First-principles data

Q: What does HSE06+D3(BJ) give for a sheet of TaSnS4 (P21/m) (1 layer) (remark: doubtful: it includes the strain energy of another functional's geometry)?
A: The formation energy is -0.77 eV per atom.

Q: What does r²SCAN+rVV10 give for tetragonal Ba4SnSb (I4mm, no. 107)?
A: The width of the hyperbolic range of photon energy is 0.00 eV, the chroma C* is 6, the lightness L* is 64.4, the redness a* is 5, the yellowness b* is -3 and the least plasma energy over polarisations is 0.63 eV.

Q: What does DFT-r2SCAN give for Ti4AlGa (Cmmm)?
A: The volume is 16.4 Å³ per atom.

Q: What does DFT-r2SCAN give for orthorhombic TbPt2Si (Pnma, no. 62)?
A: The interband ε2 (3 eV) is 13 and the interband ε2 (5 eV) is 8.4.

Task: estimate the DFT-r2SCAN result for PtGe (P63/mmc).
Answer: wavelength (dip in reflectance) 590 nm and reflectance (dip in reflectance) 57 %

Q: What does DFT-HSE06 give for monoclinic TmP5 (1 0 -1) (P2_1/m, no. 11) (terminated by 2 P over TmP2, from the bulk band edges) (remark: 4f levels left out)?
A: The surface ionization energy is 6.12 eV.

Task: estimate the DFT-r2SCAN result for v_Se[0] (site 2 of 3) in a sheet of Hf2SSe3 (simulation box of 36 atoms).
Answer: work function 4.74 eV

Task: estimate the HSE06+D3(BJ) result for VS2 (R-3m).
Answer: lowest optical phonon at the zone centre (negative if imaginary) 210.5 cm⁻¹

Task: estimate the DFT-HSE06 result for S on N's site in CuC3NH4I (P-1).
Answer: transition level above valence band (+1/0) 0.09 eV, transition level below conduction band (+1/0) 1.94 eV, transition level above valence band (0/-1) 1.93 eV and transition level below conduction band (0/-1) 0.10 eV

Task: estimate the DFT-r2SCAN result for tetragonal La2MgGe2 (P4/mbm, no. 127) (remark: metallic, and in good metals electrons carry most of the heat).
Answer: bulk over shear modulus 1.43, longitudinal sound speed 4.66 km/s, transverse sound speed 2.80 km/s, mean sound speed 3.10 km/s, Debye temperature 311 K and minimum lattice thermal conductivity 0.65 W/(m K)

Task: estimate the DFT-r2SCAN result for tetragonal YMg2Sn2 (P4/mmm, no. 123).
Answer: electrons per atom (filled shells, Y 4d) 2.2, band centre from the Fermi level (filled shells, Y 4d) -2.03 eV, electrons per atom (filled shells, Sn 5s) 1.5, band centre from the Fermi level (filled shells, Sn 5s) -7.83 eV, electrons per atom (filled shells, Sn 5p) 3.5 and band centre from the Fermi level (filled shells, Sn 5p) -2.88 eV

Task: estimate the DFT-PBEsol result for trigonal BaMgAg2Nb2O8 (P-3, no. 147).
Answer: electron effective mass 0.59 electron masses

Task: estimate the r²SCAN+U result for orthorhombic U(PO4)Cl (Cmcm, no. 63).
Answer: sizes of spin moments (with spin-orbit coupling, U) 1.58 μB and net spin moment (with spin-orbit coupling) 1.89 μB per formula unit

Task: estimate the r²SCAN+rVV10 result for a Pbam Ca2SnO4(101)/Fm-3m Rb2O(110) stack.
Answer: work of separation 1.09 J/m², shortest distance across 2.19 Å and interface dipole 1.14 eV

Task: estimate the DFT-r2SCAN result for TiFePtAl (F-43m).
Answer: log moment slope with log volume 2.01 and hydrostatic bulk modulus 178 GPa

Q: What does r²SCAN + SOC give for electrons in Ca2Ti2SnO8 (C2/m)?
A: The Seebeck coefficient at 600 K (doping 1e+18 per cm³) is -762 μV/K, the Seebeck coefficient at 600 K (doping 1e+19 per cm³) is -564 μV/K, the Seebeck coefficient at 600 K (doping 1e+20 per cm³) is -366 μV/K and the Seebeck coefficient at 600 K (doping 1e+21 per cm³) is -170 μV/K.